Simulation summary

r²SCAN+rVV10 run on NaClF6 (C2/m, No. 12) finished: electron mass (at 19° from the normal to the ab plane) = 1.4 m_e, electron mass (along b) = 2.3 m_e, electron mass (at 19° from a) = 41 m_e
DFT-r2SCAN run on Na3Cr3TiSe8 (R-3m, No. 166) finished: electron mass (in the ab plane) = 0.59 m_e, electron mass (along c) = 32 m_e
r²SCAN+rVV10 run on C10H15ClN4OSZn (P-1) finished: electron mass (at 24° from [1−10]) = 15 m_e
DFT-r2SCAN run on AuAsOS (P21) finished: electron mass (at 14° from [10−1]) = 0.66 m_e, electron mass (at 20° from [101]) = 1.1 m_e, electron mass (along b) = 1.5 m_e
DFT-r2SCAN run on LiPdGaF6 (P-31c) finished: electron mass (in the ab plane) = 24 m_e
r²SCAN+rVV10 run on CaGe3Cl8 (Cm, No. 8) finished: electron mass (along b) = 0.15 m_e, electron mass (at 20° from [10−1]) = 18 m_e, electron mass (at 14° from [101]) = 20 m_e
r²SCAN+U run on InCrO3 (Pnma, No. 62) finished: electron mass (along b) = 0.32 m_e, electron mass (along c) = 0.37 m_e, electron mass (along a) = 0.41 m_e
DFT-r2SCAN run on CrTi3(PO4)6 (R3, No. 146) finished: electron mass (in the ab plane) = 31 m_e, electron mass (along c) = 28 m_e